Simulation summary

compound	space group	case	method	remark	result
ZrWS3Se	P3m1, No. 156	-	HSE06 hybrid DFT	-	calculated band gap 0.0 eV
AgICl	C2/m, No. 12	-	r²SCAN+rVV10	-	formation energy -0.4 eV per atom
sodium gallium oxide Na8Ga2O7	P21/c, No. 14	vacancy on the O sublattice, site 4e at 0.04 0.65 0.61, in the growth that favours it most	r²SCAN with HSE06 band edges	further charges may be stable	formation energy with Fermi level in mid gap 0.03 eV
TiVCo2 intermetallic	P4/mmm, No. 123	-	r²SCAN+SOC	-	spin magnetisation 0.70 T
thorium silver carbide Th3AgC	Cmcm, No. 63	-	r2SCAN meta-GGA	-	unscreened plasma energy of free electrons 3.35 eV; least unscreened plasma energy over polarisations 2.99 eV; lowest plasmon 13.28 eV; plasmonic quality −ε1/ε2 at 633 nm 0.48; sunlight absorbed by an opaque piece 35 %; daylight through a 10 nm film 24 %
LaCeMg2Hg4 intermetallic	R-3m, No. 166	-	r2SCAN meta-GGA	-	plasma frequency 4.69 eV; rms Fermi velocity 6.85 ×10⁵ m/s; resistivity times mean free path 15.8 ×10⁻¹⁶ Ω m²; lowest plasma frequency 4.67 eV; highest plasma frequency 4.69 eV; resistivity times mean free path along best axis 15.8 ×10⁻¹⁶ Ω m²
BaNd2Ti3O10	Cmcm	-	r2SCAN meta-GGA	-	electron density of states mass 1.3 m_e; effective density of conduction states at 300 K 3.5e+19 per cm³; distance to the next conduction band 0.36 eV; hole mass 1.8 m_e; hole density of states mass 3.2 m_e; effective density of valence states at 300 K 1.4e+20 per cm³
CuAl2PS2	I-4m2	-	WC	-	electron effective mass 0.37 electron masses
potassium copper telluride KCuTe	P-6m2, No. 187	(11-20) slab, 19.7 Å film	DFT-LDA	doubtful: it includes the strain energy of another functional's geometry	surface energy 0.5 J/m²
BaScTe2F	P4/mmm, No. 123	-	r²SCAN+rVV10	-	electron mass (in the ab plane) 0.21 m_e; electron mass (along c) 2.7 m_e
magnesium rhodium aluminum germanide Mg2RhAl4Ge2	I4/mmm, No. 139	-	r2SCAN meta-GGA	metallic, and in good metals electrons carry most of the heat	electronic thermal conductivity by Wiedemann Franz at 300 K 26 W/(m K); bulk over shear modulus 1.92; longitudinal sound speed 5.91 km/s; transverse sound speed 3.28 km/s; mean sound speed 3.65 km/s; Debye temperature 416 K; minimum lattice thermal conductivity 1.0 W/(m K)
Rb5I4Cl	Immm	-	r²SCAN+rVV10	-	hole mass (along a) 1.7 m_e; hole mass (along b) 2.4 m_e; hole mass (along c) 13 m_e